Computed values

Calculations on the indium gallium aluminum selenide In2GaAlSe6 in No. 187 with LDA yield a unit cell volume of 236.9 Å³ and a number of formula units Z of 1. With MACE-MPA-0 (machine-learned potential), we obtain for α-cristobalite SiO2 a unit cell volume (Z = 4) of 186.1 Å³. With PET-MAD-S 1.6+D3(BJ) (machine-learned potential), we obtain for CaNa2H2Cl2 in No. 123 a unit cell volume of 160.8 Å³ and a number of atoms in the cell of 7. With PBE0, we obtain for FeLa4Sb2S10 in No. 57 a unit cell volume (Z = 4) of 1539 Å³ and a volume per atom of 22.63 Å³. Calculations on YCdSbTe in P3m1 with HSE yield a unit cell volume of 130.2 Å³ and a number of formula units Z of 1. With GGA-PBE, we obtain for Re3CuZn4 in Im-3m a unit cell volume (Z = 2) of 223.4 Å³. Calculations on BiYb2BaNa3Sb2 in No. 38 with r2SCAN+rVV10 yield a unit cell volume of 545.8 Å³, a number of atoms in the cell of 18 and a volume per atom of 30.32 Å³. Calculations on the titanium zirconium nitride TiZrN2 in No. 187 with GGA-PBE yield a unit cell volume of 43.85 Å³ and a number of formula units Z of 1. Calculations on the lanthanum tantalum nitride La3Ta2N6 in No. 139 with r²SCAN yield a unit cell volume (Z = 2) of 334.2 Å³. Calculations on the tantalum tin sulfide TaSnS4 in No. 65 with PW91 yield a unit cell volume (Z = 2) of 277.0 Å³. Calculations on the magnesium silver germanide MgAgGe in No. 129 with GGA-PBEsol yield a unit cell volume of 111.8 Å³ and a number of formula units Z of 2. Calculations on ScHfZnIn intermetallic in No. 99 with r²SCAN yield a unit cell volume (4 atoms) of 79.40 Å³ and a volume per atom of 19.85 Å³. With GGA-PBEsol, we obtain for the tin lead germanide SnPbGe2 in No. 115 a unit cell volume (Z = 1) of 120.1 Å³. Calculations on the lithium rhodium germanide LiRh2Ge in No. 225 with r2SCAN+rVV10 yield a unit cell volume (16 atoms) of 199.3 Å³ and a volume per atom of 12.46 Å³. Calculations on wurtzite CuI in No. 186 with LDA yield a unit cell volume of 103.9 Å³ and a number of atoms in the cell of 4. Calculations on RuRh2Al4 intermetallic in No. 65 with rev-vdW-DF2 yield a unit cell volume of 207.4 Å³ and a number of atoms in the cell of 14.